Calculated properties

When Zr2Nb2In in P4/nmm is calculated with r²SCAN with the coupling to phonons, the electronic specific heat coefficient γ calculated with r2SCAN is 23.55 mJ/(mol K²).

When CaZn2 in Imma is calculated with r²SCAN with the coupling to phonons, the electronic specific heat coefficient γ calculated with r2SCAN is 4.35 mJ/(mol K²).

When MgMo2N3 in P63/mmc is calculated with r²SCAN with the coupling to phonons, the electronic specific heat coefficient γ calculated with r2SCAN is 3.72 mJ/(mol K²).

We ran r²SCAN with the coupling to phonons on Sr3Mg7Ga4 in C2/m and found that its electronic specific heat coefficient γ calculated with r2SCAN is 21.30 mJ/(mol K²).

When LiRuP in P4/nmm is calculated with r²SCAN with the coupling to phonons, the electronic specific heat coefficient γ calculated with r2SCAN is 2.55 mJ/(mol K²).

When Sm2Pt3Ga5 in Ibam is calculated with r²SCAN with the coupling to phonons, the electronic specific heat coefficient γ calculated with r2SCAN is 16.51 mJ/(mol K²).

We ran r²SCAN with the coupling to phonons on La5Ni2Al3 in Cmcm and found that its electronic specific heat coefficient γ calculated with r2SCAN is 41.26 mJ/(mol K²).